[r²SCAN] tetragonal Lu2Ti2O5Se2 [I4/mmm]: m* of holes parallel to the (001) plane = 0.52 m0, hole effective mass along the c axis = 10 m0
[r2SCAN+rVV10] monoclinic Tl5USe5 [C2/m]: hole eff. mass (b direction) = 0.54 m0, m* of holes at 3° from the c-axis = 2.2 m0, effective mass of holes at 3° to the bc-plane normal = 10 m0
[r2SCAN+rVV10] orthorhombic K2CePd3S6 [Fmmm]: a-axis hole effective mass = 2.0 m0, hole effective mass along the c axis = 3.0 m0, hole eff. mass (b direction) = 40 m0
[r2SCAN+rVV10] Rb2RuBr2Cl4 [I4/mmm]: m* of holes parallel to the (001) plane = 4.3 m0, hole effective mass along the c axis = 3.2 m0
[r²SCAN] monoclinic Cs3Ca(AsO4)2 [C2/m]: hole effective mass along a direction 23° from [101] = 1.8 m0, hole eff. mass (b direction) = 12 m0, hole effective mass along a direction 7° from [10−1] = 18 m0
[r2SCAN+rVV10] trigonal Cs2LiLaI6 [P-3m1]: m* of holes parallel to the (001) plane = 1.0 m0, hole effective mass along the c axis = 1.9 m0
[r²SCAN] triclinic silicon pyrophosphate [P-1]: valence-band hole effective mass at an angle of 4° to a = 2.5 m0, hole effective mass along a direction 18° from [111] = 13 m0, hole effective mass along a direction 7° from [01−1] = 43 m0
[r2SCAN+rVV10] rhombohedral TlCaSeBr [R3m]: m* of holes parallel to the (001) plane = 1.1 m0, hole effective mass along the c axis = 0.33 m0
[r2SCAN+rVV10] pentaerythritol (C5H12O4): m* of holes parallel to the (001) plane = 8.2 m0, hole effective mass along the c axis = 2.2 m0
[r2SCAN+rVV10] LiTlS [P4/nmm]: m* of holes parallel to the (001) plane = 0.67 m0, hole effective mass along the c axis = 1.2 m0
[r²SCAN] LaP2 [P21/c]: hole eff. mass (b direction) = 0.32 m0, hole effective mass along a direction 26° from [101] = 0.42 m0, hole effective mass along a direction 21° from [10−1] = 2.6 m0
[r²SCAN] orthorhombic SbO(PO4) [Fddd]: a-axis hole effective mass = 2.5 m0, hole effective mass along the c axis = 8.7 m0, hole eff. mass (b direction) = 20 m0
[r2SCAN+rVV10] orthorhombic Ba3InSb3 [Pnma]: hole eff. mass (b direction) = 0.23 m0, hole effective mass along the c axis = 0.70 m0, a-axis hole effective mass = 1.1 m0
[r²SCAN] monoclinic CrCmO4Cl [C2/m]: hole effective mass along the c axis = 0.68 m0
[r2SCAN+rVV10] triclinic C5H16Cl2MgO9P2 [P-1]: m* of holes at 8° from the c-axis = 10 m0, hole mass 16° off the (010) normal = 35 m0
[r²SCAN] orthorhombic Al2MoO4(SeO3)2 [Pnma]: hole eff. mass (b direction) = 2.4 m0, hole effective mass along the c axis = 4.4 m0, a-axis hole effective mass = 8.4 m0
[r²SCAN] Ca4Ta2O9 [P21/c]: a-axis hole effective mass = 8.7 m0, out-of-plane hole effective mass (⊥ ab) = 17 m0, hole eff. mass (b direction) = 18 m0
[r2SCAN+rVV10] rhombohedral BiCO3 [R-3m]: m* of holes parallel to the (001) plane = 1.4 m0, hole effective mass along the c axis = 0.31 m0
[r2SCAN+rVV10] SrAg2GeSe4 [Pmn21]: hole eff. mass (b direction) = 0.38 m0, a-axis hole effective mass = 1.1 m0, hole effective mass along the c axis = 1.8 m0
[r²SCAN] orthorhombic Na2AgRhF8 [Cmmm]: hole effective mass along the c axis = 2.0 m0, a-axis hole effective mass = 18 m0
[r2SCAN+U] monoclinic Mn2Nb3VO12 [Pc]: hole effective mass along the c axis = 9.3 m0, hole eff. mass (b direction) = 29 m0, a-axis hole effective mass = 34 m0
[r²SCAN] orthorhombic Pb2B5O9I [Pnn2]: hole eff. mass (b direction) = 0.60 m0, hole effective mass along the c axis = 9.7 m0, a-axis hole effective mass = 14 m0
[r²SCAN] monoclinic Pb2TiO(AsO4)2 [P21/c]: hole effective mass along a direction 7° from [101] = 1.6 m0, hole eff. mass (b direction) = 3.2 m0, hole effective mass along a direction 3° from [10−1] = 7.6 m0
[r2SCAN+rVV10] monoclinic C9H10AgNO2 [P21]: a-axis hole effective mass = 1.5 m0, hole eff. mass (b direction) = 5.2 m0
[r²SCAN] orthorhombic Li4Ca2ThAs4 [Immm]: hole eff. mass (b direction) = 0.23 m0, a-axis hole effective mass = 0.39 m0, hole effective mass along the c axis = 2.0 m0
[r2SCAN+rVV10] monoclinic CsAgBaCl4 [P21/m]: hole eff. mass (b direction) = 0.78 m0, hole effective mass along a* = 16 m0, hole effective mass along the c axis = 38 m0
[r²SCAN] monoclinic Ag2HfAs2O6 [C2/m]: effective mass of holes at 18° to the bc-plane normal = 0.67 m0, hole eff. mass (b direction) = 1.1 m0, m* of holes at 18° from the c-axis = 2.1 m0
[r2SCAN+rVV10] triclinic C14H16N4O3 [P-1]: hole effective mass along a direction 10° from [111] = 10 m0, hole effective mass along a direction 11° from [1−11] = 25 m0
[r²SCAN] orthorhombic distrontium cuprate [Immm]: hole eff. mass (b direction) = 0.27 m0, hole effective mass along the c axis = 9.9 m0
[r2SCAN+rVV10] tetragonal FrLiPo [P4/nmm]: m* of holes parallel to the (001) plane = 0.72 m0, hole effective mass along the c axis = 3.3 m0
[r2SCAN+rVV10] Na2GaAlSe4 [I-4]: m* of holes parallel to the (001) plane = 1.1 m0, hole effective mass along the c axis = 0.42 m0
[r2SCAN+rVV10] monoclinic PdC10N2H10I2 [C2/m]: hole effective mass at 24° from the normal to the ab plane = 2.1 m0, hole effective mass along a direction 10° from [10−1] = 4.5 m0